Computed values

HSE06 gives LiCa2PO [P4/mmm] a theoretical VBM–CBM gap of 1.25 eV.
HSE06 predicts that RuRh2Pt3 [P21/m] has a theoretical VBM–CBM gap of 0.00 eV.
HSE06 predicts that Hg2Cd2ZnTe5 [I-4m2] has a theoretical VBM–CBM gap of 0.88 eV.
r2SCAN+rVV10 predicts that Cr2ZrO8 [P-3m1] has a theoretical VBM–CBM gap of 2.29 eV.
MS-PBEl predicts that TiTa7 [P4/mmm] (+1% uniaxial strain along [001]) has a theoretical VBM–CBM gap of 0.00 eV.
HSE06 predicts that Pr2SbO5F [P21/c] (remark: 4f levels left out) has a theoretical VBM–CBM gap of 5.59 eV.
HSE06 predicts that KAgO2 [Pmmm] (-1% isotropic strain within the (001) plane) has a theoretical VBM–CBM gap of 2.37 eV.
r2SCAN predicts that PtCu5Au6 [Immm] has a theoretical VBM–CBM gap of 0.00 eV.
r2SCAN predicts that Y2(SO4)3 [R-3c] has a theoretical VBM–CBM gap of 6.58 eV.
HSE06 gives MgCd2ZnSe4 [I-42m] a theoretical VBM–CBM gap of 2.19 eV.
HSE12 gives Ba4SrPbN2Bi2 [Cmmm] a theoretical VBM–CBM gap of 0.62 eV.
HSE06 predicts that Na2PrHoSe4 [P2/m] (remark: 4f levels left out) has a theoretical VBM–CBM gap of 2.52 eV.
MS-B86bl predicts that NbPdSi [Pnma] ((010) biaxial strain, ε∥ = +2.4%, ε⊥ = 0) has a theoretical VBM–CBM gap of 0.00 eV.
HSE06 predicts that TlPdF3 [Pm-3m] has a theoretical VBM–CBM gap of 3.45 eV.
r2SCAN gives Cu2CdSnSe4 (copper cadmium tin selenide) [C2] a theoretical VBM–CBM gap of 0.00 eV. When Cu2CdSnSe4 (tetragonal, I-42m) is measured, the band gap is 0.96 eV.
DD-PBE0 gives PtS2Cl6 [P-1] (P = 6 GPa) a theoretical VBM–CBM gap of 3.03 eV.